Computed values

Crystal & Space group & Theory & Result \\
\hline
BiNi$_{2}$S & Pmma, orthorhombic & rev-vdW-DF2 & cell volume (Z = 2) 140.8 Å³ \\
VWTe$_{4}$ & P$\bar{6}$m2, hexagonal & rVV10 & unit cell volume (6 atoms) 159.9 Å³ \\
C$_{12}$H$_{14}$N$_{2}$O$_{2}$S$_{4}$ & P2$_{1}$/c, monoclinic & rVV10 & volume of the unit cell 725.9 Å³; number of atoms in the cell 68 \\
Re8CuAl5 & P4/mmm & DFT (r2SCAN) & volume of the unit cell 196.6 Å³; number of atoms in the cell 14; volume per atom 14.04 Å³ \\
CrV$_{2}$W & P4mm, tetragonal & hybrid DFT (HSE06) & volume of the conventional unit cell 52.86 Å³; number of formula units Z 1 \\
Sn$_{2}$Si$_{3}$CGe$_{4}$ & Imm2, orthorhombic & DFT (r2SCAN) & unit cell volume (Z = 2) 427.7 Å³ \\
Sn$_{5}$Co$_{2}$Lu$_{4}$ & C2/m, monoclinic & hybrid DFT (HSE06) & unit cell volume 487.8 Å³; number of atoms in the cell 22; volume per atom 22.17 Å³ \\
La4S2TeSeH4 & C2/m & hybrid DFT (HSE06) & volume of the conventional unit cell (Z = 2) 468.1 Å³ \\
W$_{2}$VYO$_{8}$ & P2/c, monoclinic & r²SCAN+U & volume of the unit cell 285.1 Å³; number of formula units Z 2; volume per atom 11.88 Å³ \\
Al$_{2}$Cu$_{2}$Ba & I4/mmm, tetragonal & DFT (PBEsol) & volume of the conventional unit cell (Z = 2) 204.1 Å³ \\
Al$_{2}$LuLaO$_{6}$ & P$\bar{3}$m1, trigonal & SevenNet-0 (machine-learned potential) & unit cell volume 125.2 Å³; number of atoms in the cell 10 \\
SnAg$_{2}$MgSe$_{4}$ & I$\bar{4}$2m, tetragonal & DFT (r2SCAN) & unit cell volume 437.9 Å³; number of formula units Z 2 \\
Hf2MoN3 & I4/mmm & DFT (PBEsol) & unit-cell volume (12 atoms) 131.3 Å³ \\
BaAs2F8 & C2/m & r²SCAN+rVV10 & unit-cell volume (Z = 2) 321.0 Å³ \\
In$_{6}$As$_{2}$PSb$_{3}$ & P31m, trigonal & RPBE+D3 & unit cell volume 385.0 Å³; number of atoms in the cell 12; volume per atom 32.08 Å³ \\
Bi$_{2}$MgSnO$_{6}$ & P2$_{1}$/c & r²SCAN+rVV10 & cell volume (Z = 2) 252.8 Å³; volume per atom 12.64 Å³ \\